revM06 gives TlGa2AlAs4 [I-42m] a volume of the conventional unit cell of 386.5 Å³ and a number of formula units Z of 2.